First-principles data

Crystal & Space group & Case & Method & Remark & Result & experiment \\
\hline
MgYZn$_2$Hg & I-4m2, #119 & - & DFT-LDA & - & formation enthalpy -0.36 eV/atom & - \\
Ca$_3$AlP$_3$ & Pnma, #62 & aluminum-on-phosphorus antisite defect, Wyckoff position 4c at (0.04, 0.25, 0.35), growth conditions giving the defect its lowest formation energy & r2SCAN with HSE06 band edges & - & formation energy (charge +3, Fermi level at VBM) 1.62 eV; formation energy (charge +2, Fermi level at VBM) 1.15 eV; formation energy (charge +1, Fermi level at VBM) 1.47 eV; formation energy (charge 0, Fermi level at VBM) 1.95 eV; formation energy (charge -1, Fermi level at VBM) 2.94 eV; formation energy (charge -2, Fermi level at VBM) 4.62 eV & - \\
BSeS & P-1, #2 & - & r2SCAN+rVV10 & - & nearest-neighbour bond length d(B–S) 1.82 Å; nearest-neighbour bond length d(B–Se) 1.92 Å & - \\
L12 HoAl$_3$ & - & - & r2SCAN + SOC & The undoped crystal's own electrons and holes change the coefficient by 10 μV/K or more up to 10²¹ per cm³ at 300 K, up to 10²¹ at 600 K and up to 10²¹ at 900 K, and the second set's often at heavier doping and lower temperature too. Those values, of which some even have their sign reversed, hang on the overlap, and on giving electrons and holes the same relaxation time. r2SCAN can close a real gap. In the DFT code and without spin-orbit coupling, HSE06 gives these bands no gap & intrinsic carrier concentration n$_i$ at T = 300 K 5.5e+21 cm^-3; intrinsic carrier concentration n$_i$ at T = 600 K 5.6e+21 cm^-3; intrinsic carrier concentration n$_i$ at T = 900 K 5.6e+21 cm^-3 & - \\
orthorhombic Ru$_5$Si$_3$ (110)/cubic Ge (110) interface & - & - & r2SCAN+rVV10 with HSE06 band edges & this method failed a lab check: a barrier's change between two metals on one substrate & n-SBH 0.65 eV; p-SBH 0.02 eV & - \\
MgTiRhIr & F-43m, #216 & - & r2SCAN meta-GGA & - & DOS(E$_F$) (with SOC) 0.06 per eV per atom; cohesive energy E$_c$ including the spin-orbit interaction 5.34 eV/atom & - \\
C5H8N4O4 & Cc & at 4 GPa & HSE06+D3(BJ) & - & computed E$_g$^dir 4.680 eV; m$_h$* (harmonic average over directions) 2.441 m_0 & - \\
Ge0.875Sn0.125/Zn0.8125Cd0.1875Se on ZnSe0.8125Te0.1875(110) & - & - & HSE06 + SOC & this method failed a lab check: barrier for electrons & ΔE$_c$ (Zn$_{0.8125}$Cd$_{0.1875}$Se relative to Ge$_{0.875}$Sn$_{0.125}$) 0.090 eV & - \\
C12H12N2Te2 & P-1 & at 2 GPa & TASK & - & electron band mass 0.98 m_0 & - \\
C$_5$H$_{10}$N$_2$O$_8$Zn & P-1, #2 & - & r2SCAN+rVV10 & - & m$_h$ at 28° to the (100) plane normal 11 m_0; effective mass of holes at an angle of 12° to [111] 17 m_0; effective mass of holes at an angle of 12° to [01−1] 50 m_0 & - \\
GeMoN$_2$S & P3m1, #156 & - & r2SCAN with the gap of HSE06, with independent particles & - & n$_{max}$ at 1550 nm 3.15 & - \\
Li$_2$MgSi & P-43m, #215 & magnesium self-interstitial, in the growth limit that most favours this defect & r2SCAN with HSE06 band edges & further charges may be stable & formation energy (charge +1, Fermi level at VBM) 2.44 eV; formation energy (charge 0, Fermi level at VBM) 2.91 eV & - \\
CdPbAsP & Cc, #9 & (010) face, d$_{slab}$ = 8.6 Å & r2SCANh & - & computed E$_g$ 1.07 eV & - \\
Hf2SnGeO8 & Pm & N substituting for O (site 5 of 8), 1 in 16 & r2SCAN meta-GGA & - & lattice parameter a 4.715 Å; unit-cell parameter b 3.153 Å; lattice constant c 9.462 Å; average bond length at the dopant site (3 nearest neighbors) 2.128 Å; volumetric strain based on volume per atom 0.846 % & - \\
VNi$_5$Cu$_2$ & I4/mmm, #139 & - & r2SCAN meta-GGA & - & formation enthalpy -0.09 eV/atom & - \\
tetragonal perovskite SrNbO$_3$ & I4/mcm, #140 & - & r2SCAN meta-GGA & - & calculated density 5.79 g/cc & - \\
α-Li$_2$O (111) deposited on hexagonal AgCoO$_2$ (0001) & - & - & r2SCAN+rVV10 with HSE06 band edges & - & ΔE$_v$ (Li$_2$O relative to AgCoO$_2$) -2.78 eV; ΔE$_c$ (Li$_2$O relative to AgCoO$_2$) 1.09 eV & - \\
Sc$_3$AsTe$_3$ & P2$_1$/m, #11 & 600 K & r2SCAN+rVV10 & - & κ$_{ph}$ ∥ a 1.7 W/(m·K); lattice thermal conductivity along [010] 3.2 W/(m·K); lattice thermal conductivity along the c axis 1.7 W/(m·K) & - \\
Sr5Se4S & I4/mmm & - & r2SCAN+rVV10 & - & c$_v$ at 298 K 0.307 J/(g K) & - \\
TmYH$_2$Br$_4$ & P-6m2, #187 & - & r2SCAN+rVV10 shifted to the HSE06 gap & 4f levels left out & absorption threshold for vertical transitions at α = 1 μm⁻¹ 4.67 eV; computed E$_{onset}$ − E$_g$ 0.10 eV; absorption threshold for vertical transitions at α = 10 μm⁻¹ 4.98 eV; absorption coefficient at 589 nm from direct transitions 0.00 per μm; η$_{max}$ of an ideal 0.5 μm thick solar cell (direct transitions only) 0.0 % & - \\
lithium niobate-type MgTiO$_3$ & - & - & PBEsol+DMFT & - & computed E$_g$ 4.87 eV & MgTiO3 (geikielite, R-3): band gap = 3.7 eV \\
Cs$_2$PaS$_3$ & C2/m, #12 & - & r2SCAN+rVV10 & - & energy above the convex hull 0.0 meV atom⁻¹; atomization energy per atom 4.69 eV/atom; calculated density 4.99 g/cc; formation energy per atom including spin-orbit coupling -1.746 eV/atom & - \\
NaAg2AsS4 & I-42m & - & r2SCAN shifted to the HSE06 gap & - & computed E$_{onset}$ − E$_g$ 0.24 eV; absorption threshold for vertical transitions at α = 10 μm⁻¹ 2.67 eV; absorption coefficient at 589 nm from direct transitions 0.00 per μm; η$_{max}$ of an ideal 0.5 μm thick solar cell (direct transitions only) 14.4 % & - \\
LiBa$_2$AlS$_4$ & P2$_1$/m, #11 & (100) face, d$_{slab}$ = 13.7 Å & HSE06 hybrid DFT & - & mean NN distance 2.481 Å; vertical distance between the film's topmost and bottommost nuclei 12.22 Å; shortest interatomic distance 2.198 Å & - \\